InWO4 (space group P21/c) / r²SCAN+U / net moment: 0.00 μB/formula unit
VPd2Zn (space group Fmmm) / optB86b-vdW / net moment: 0.00 μB/formula unit
Ni3Al2O6 (space group Pnnm) / PBE+U / net moment: 0.00 μB/formula unit
Na4Ca2H (space group P-3m1) / r²SCAN+rVV10 / net moment: 0.00 μB/formula unit
Ag2Ga2TeS3 (space group C2) / r²SCANh / net moment: 0.00 μB/formula unit
hexagonal MnNiGa / r²SCAN / net moment: 4.0 μB/formula unit
CeSn4As5 (space group R-3m) / r²SCAN (remark: the magnetic order is undecided) / net moment: 0.00 μB/formula unit
TiTaMn4 (space group F-43m) / PBEsol+SOC (remark: other calculations of this phase find no net moment) / net moment: 2.80 μB/formula unit